Calculated properties

Task: estimate the r2SCAN+U result for BaMo2F8 [Immm].
Answer: mean Bader charge (Ba) 1.76 e, mean Bader charge (Mo) 2.18 e and mean Bader charge (F) -0.76 e

Task: estimate the r²SCAN result for La3RhSn3 [C2/m].
Answer: mean Bader charge (La) 1.37 e, mean Bader charge (Rh) -1.25 e and mean Bader charge (Sn) -0.95 e

Task: estimate the r2SCAN+rVV10 result for KOH·4H2O [P2_1/c].
Answer: mean Bader charge (K) 0.89 e, mean Bader charge (O) -1.29 e and mean Bader charge (H) 0.62 e

Task: estimate the r²SCAN result for MgAu2In [Pm].
Answer: mean Bader charge (Mg) 1.61 e, mean Bader charge (Au) -1.15 e and mean Bader charge (In) 0.69 e